Simulation summary

CsGdMnSe$_{3}$ (Cmcm, no. 63) by r2SCAN+rVV10 -> S$_{vib}$ at 50 K 44.4 J/(mol K), S$_{vib}$ at 100 K 108.6 J/(mol K), S$_{vib}$ at 200 K 197.4 J/(mol K), S$_{vib}$ at 298 K 253.8 J/(mol K), S$_{vib}$ at 600 K 356.4 J/(mol K), S$_{vib}$ at 1000 K 432.6 J/(mol K)
Ge(TeO$_{3}$)$_{2}$ (P2$_{1}$/c, no. 14) by r²SCAN -> S$_{vib}$ at 50 K 17.1 J/(mol K), S$_{vib}$ at 100 K 52.2 J/(mol K), S$_{vib}$ at 200 K 120.6 J/(mol K), S$_{vib}$ at 298 K 179.1 J/(mol K), S$_{vib}$ at 600 K 310.5 J/(mol K), S$_{vib}$ at 1000 K 418.5 J/(mol K)
AlPO4 (I-4) by r²SCAN -> constant-volume heat capacity (Cv, 50 K) 15.0 J/(mol K), constant-volume heat capacity (Cv, 100 K) 34.8 J/(mol K), constant-volume heat capacity (Cv, 200 K) 67.2 J/(mol K), constant-volume heat capacity (Cv, 298 K) 90.0 J/(mol K), constant-volume heat capacity (Cv, 600 K) 124.8 J/(mol K), constant-volume heat capacity (Cv, 1000 K) 139.2 J/(mol K) [measured: AlPO4 (berlinite, P3121): heat capacity = 93.2 J/(mol K) (single crystal, 298 K)]
Tl$_{2}$AgU$_{2}$Se$_{6}$ (C2/m, no. 12) by r2SCAN+rVV10 -> formation energy relative to the convex hull 49 meV atom⁻¹, E$_{coh}$ per atom 4.26 eV atom⁻¹, D(E$_{F}$) 0.15 per eV per atom, unrenormalised electronic heat capacity coefficient 4.0 mJ/(mol K²), D$_{calc}$ 7.36 g/cm^3, formation energy with SOC -0.969 eV atom⁻¹
ScPtIn (P$\bar{6}$2m, no. 189) by r²SCAN -> S$_{vib}$ at 50 K 17.1 J/(mol K), S$_{vib}$ at 100 K 47.1 J/(mol K), S$_{vib}$ at 200 K 90.6 J/(mol K), S$_{vib}$ at 298 K 118.8 J/(mol K), S$_{vib}$ at 600 K 170.1 J/(mol K), S$_{vib}$ at 1000 K 208.2 J/(mol K)
Hf$_{2}$Ni$_{3}$Au (P4mm, no. 99) by r²SCAN -> formation energy relative to the convex hull 81 meV atom⁻¹, E$_{coh}$ per atom 5.49 eV atom⁻¹, D(E$_{F}$) 0.37 per eV per atom, unrenormalised electronic heat capacity coefficient 5.28 mJ/(mol K²), D$_{calc}$ 13.44 g/cm^3, formation energy with SOC -0.486 eV atom⁻¹
IrB (P$\bar{6}$m2, no. 187) by r²SCAN -> formation energy relative to the convex hull 46 meV atom⁻¹, E$_{coh}$ per atom 6.87 eV atom⁻¹, D(E$_{F}$) 0.41 per eV per atom, unrenormalised electronic heat capacity coefficient 1.92 mJ/(mol K²), D$_{calc}$ 15.67 g/cm^3, formation energy with SOC -0.195 eV atom⁻¹
Ti$_{2}$AlCN$_{2}$ (I4mm, no. 107), at 8 gigapascals by PBEsol+DMFT -> electronic specific-heat coefficient γ 3.828 mJ/(mol K²)